Simulation summary

Tl2CdF4 in I4/mmm
functional: r2SCAN shifted to the HSE06 gap
refractive index at long wavelengths: 1.81
electronic permittivity: 3.28
refractive index at 589 nm: 1.85
birefringence at long wavelengths: 0.025
birefringence at 589 nm: 0.027
Abbe number: 28

cubic Li<sub>4</sub>AgCu<sub>3</sub>F<sub>12</sub> in No. 204
functional: r2SCAN+U
energy of formation: -2.28 eV per atom

monoclinic RaLaCl<sub>4</sub> in No. 15
functional: r2SCAN+rVV10
wavelength (dip in reflectance): 450 nm
reflectance (dip in reflectance): 11 %

cubic SnGe<sub>5</sub>N<sub>8</sub> in No. 216
functional: MVS
hole mass (harmonic mean over directions): 0.931 m_e

triclinic Ni<sub>2</sub>Co<sub>3</sub>O<sub>8</sub> in No. 2
functional: r2SCAN+U
rms displacement along one axis at 0 K (Ni): 0.037 Å
rms displacement along one axis at 0 K (Co): 0.033 Å
rms displacement along one axis at 0 K (O): 0.049 Å

orthorhombic BaRu<sub>3</sub>Sn<sub>6</sub> in No. 63
functional: r2SCAN
elastic constant (C11): 128 GPa
elastic constant (C12): 40.8 GPa
elastic constant (C13): 51.5 GPa
elastic constant (C22): 134 GPa
elastic constant (C23): 23.5 GPa
elastic constant (C33): 166 GPa

RbBi2F8 in C2/m
functional: r2SCAN
colour CIELAB (L*): 30
colour CIELAB (a*): -1
colour CIELAB (b*): 2
colour CIELAB (C*): 2

stibioclaudetite (SbAsO<sub>3</sub>)
functional: r2SCAN+rVV10 and r2SCAN
electron Frohlich coupling: 2.09
electron polaron binding: 118 meV
electron polaron mass: 1.4 m_e
hole Frohlich coupling: 3.93
hole polaron binding: 232 meV

tetragonal CsLiCl<sub>2</sub> in No. 129
functional: r2SCAN+rVV10
mean on site force constant (Cs): 33 N/m
mean on site force constant (Li): 34 N/m
mean on site force constant (Cl): 41 N/m

orthorhombic C<sub>9</sub>H<sub>8</sub>S<sub>3</sub> in No. 19
functional: r2SCAN+rVV10
mean electron mass: 2.50 electron masses

orthorhombic KMnBr<sub>3</sub> in No. 62, T = 300 K
functional: r2SCAN+U+rVV10
frequency below which heat is carried in 100 nm grains (50%): 41 cm-1
frequency below which heat is carried in 100 nm grains (90%): 107 cm-1

triclinic CuMg<sub>2</sub>(PO<sub>4</sub>)<sub>2</sub> in No. 2
functional: HSE06
sizes of the largest moments within atomic spheres (Cu): 0.77 μB